1. GdAcV2O8 (space group I-4m2): DFT-r2SCAN site moments (Gd) 6.91 μB
2. KGdSe4 (space group P4/nbm): r2SCAN+rVV10 mean spins with what they induce (Gd) 7 μB
3. orthorhombic Rb2PbNb2O7 (space group Imm2, no. 44): DFT-r2SCAN distance to the next valence band 0.36 eV
4. orthorhombic Rb2Mg3SiAs4 (space group C222, no. 21): r2SCAN+rVV10 band centre from the valence band top (filled shells, As 4p) -1.86 eV
5. trigonal BaMnP2S8 (space group P-3, no. 147), at 300 K: DFT-r2SCAN frequency below which heat is carried in 100 nm grains (50%) 58 cm-1, frequency below which heat is carried in 100 nm grains (90%) 217 cm-1
6. hexagonal Er3CoGaS7 (space group P6_3, no. 173): DFT-r2SCAN mean Bader charge (Er) 2.00 e, mean Bader charge (Co) 0.94 e, mean Bader charge (Ga) 1.33 e, mean Bader charge (S) -1.18 e
7. hexagonal Ni2HfSn (space group P6_3/mmc, no. 194): DFT-HSE06 calculated band gap 0.0 eV [lab value: Ni2HfSn (Heusler, Fm-3m): band gap 0 eV (a metal, no gap)]
8. monoclinic C12H14N2O (space group P2_1, no. 4): r2SCAN+rVV10 shifted to the HSE06 gap refractive index at long wavelengths 1.70, electronic permittivity 2.89, refractive index at 589 nm 1.73, birefringence at long wavelengths 0.135, birefringence at 589 nm 0.149, Abbe number 31